{"compound": "Mn3Ir2PdNi6", "space_group": "Pmm2", "method": "HSEsol", "remark": "another spin order may be lower", "net moment [μB/formula unit]": 15.67}
{"compound": "MgRh2Cd", "space_group": "No. 225", "method": "r2SCAN", "net moment [μB/formula unit]": 0.00}
{"compound": "Zn3(AsO4)2 (zinc arsenate)", "space_group": "No. 146", "method": "r2SCAN", "net moment [μB/formula unit]": 0.00}
{"compound": "Ba2Pt", "space_group": "No. 58", "method": "PBE", "net moment [μB/formula unit]": 0.00}